Calculated properties

crystal, method, remark, result
"a-Sb–Te–Se (42 at.% Sb, 23 at.% Te and 35 at.% Se)", r²SCAN+rVV10, a learned potential made the glass, mean Born effective charge of antimony 3.21 e; mean Born effective charge of selenium -2.52 e; mean Born effective charge of tellurium -1.98 e
a-ZnGaOx (Zn:Ga = 51:49), r²SCAN+rVV10, a learned potential made the glass, mean Born effective charge of gallium 2.87 e; mean Born effective charge of oxygen -1.99 e; mean Born effective charge of zinc 2.11 e
a-SnAlOx (Sn:Al = 60:40), r²SCAN+rVV10, a learned potential made the glass, mean Born effective charge of aluminum 2.96 e; mean Born effective charge of oxygen -2.01 e; mean Born effective charge of tin 4.05 e
amorphous As38Ge22Te40, r²SCAN+rVV10, a learned potential made the glass, mean Born effective charge of arsenic 0.18 e; mean Born effective charge of germanium 1.87 e; mean Born effective charge of tellurium -1.12 e
amorphous Si68Al18P14 oxide, r²SCAN+rVV10, a learned potential made the glass, mean Born effective charge of aluminum 2.73 e; mean Born effective charge of oxygen -1.59 e; mean Born effective charge of phosphorus 3.46 e; mean Born effective charge of silicon 3.18 e
a-HfAlOx (Hf:Al = 73:27), r²SCAN+rVV10, a learned potential made the glass, mean Born effective charge of aluminum 2.99 e; mean Born effective charge of hafnium 4.88 e; mean Born effective charge of oxygen -2.35 e
amorphous In47Zn30Ga23 oxide, r²SCAN+rVV10, a learned potential made the glass, mean Born effective charge of gallium 2.95 e; mean Born effective charge of indium 3.22 e; mean Born effective charge of oxygen -2.09 e; mean Born effective charge of zinc 2.13 e
a-ZrSiO (atomic ratio Zr:Si:O = 16.7:16.7:66.7), r²SCAN+rVV10, a learned potential made the glass, mean Born effective charge of oxygen -2.08 e; mean Born effective charge of silicon 3.53 e; mean Born effective charge of zirconium 4.78 e
a-InZnSnHfOx (In:Zn:Sn:Hf = 51:22:18:9), r²SCAN+rVV10, a learned potential made the glass, mean Born effective charge of hafnium 4.88 e; mean Born effective charge of indium 3.29 e; mean Born effective charge of oxygen -2.18 e; mean Born effective charge of tin 4.06 e; mean Born effective charge of zinc 2.18 e
"a-Si-Ca-O-N (cation ratio Si:Ca = 77:23, N/(N+O) = 0.18)", r²SCAN+rVV10, a learned potential made the glass, mean Born effective charge of calcium 2.37 e; mean Born effective charge of nitrogen -2.08 e; mean Born effective charge of oxygen -1.77 e; mean Born effective charge of silicon 3.14 e
amorphous Al50B45Zr5 oxide, r²SCAN+rVV10, a learned potential made the glass, mean Born effective charge of aluminum 2.82 e; mean Born effective charge of boron 2.24 e; mean Born effective charge of oxygen -1.73 e; mean Born effective charge of zirconium 4.49 e
amorphous Si67P28K5 oxide, r²SCAN+rVV10, a learned potential made the glass; the cells have voids, mean Born effective charge of potassium 1.23 e; mean Born effective charge of oxygen -1.55 e; mean Born effective charge of phosphorus 3.38 e; mean Born effective charge of silicon 3.27 e
amorphous Si58Y37Al5 oxynitride with 44% N, r²SCAN+rVV10, a learned potential made the glass, mean Born effective charge of aluminum 2.72 e; mean Born effective charge of nitrogen -2.47 e; mean Born effective charge of oxygen -2.12 e; mean Born effective charge of silicon 3.16 e; mean Born effective charge of yttrium 3.71 e
amorphous titanium silicon oxide (Ti₀.₆₁Si₀.₃₉O₂), r²SCAN+rVV10, a learned potential made the glass, mean Born effective charge of oxygen -2.17 e; mean Born effective charge of silicon 3.82 e; mean Born effective charge of titanium 4.68 e
"a-Hf-Al-Zr-O-N (cation ratio Hf:Al:Zr = 71:19:10, N/(N+O) = 0.26)", r²SCAN+rVV10, a learned potential made the glass, mean Born effective charge of aluminum 2.93 e; mean Born effective charge of hafnium 4.86 e; mean Born effective charge of nitrogen -3.09 e; mean Born effective charge of oxygen -2.52 e; mean Born effective charge of zirconium 4.99 e
a-InZnWOx (In:Zn:W = 55:26:19), r²SCAN+rVV10, a learned potential made the glass, mean Born effective charge of indium 3.36 e; mean Born effective charge of oxygen -2.09 e; mean Born effective charge of tungsten 5.62 e; mean Born effective charge of zinc 2.23 e